Calculated properties

| Formula | Symmetry | Method | Hyperbolic window width ΔE [eV] | CIE 1976 a,b chroma | Lightness in CIE L*a*b* colour space | CIELAB red–green component | b* value | Smallest principal plasma frequency ħω_p [eV] |
|---|---|---|---|---|---|---|---|---|
| Ti5Sn3 | P63/mcm, no. 193 | r2SCAN+rVV10 | 0.00 | 10 | 76 | 0.00 | 10 | 1.76 |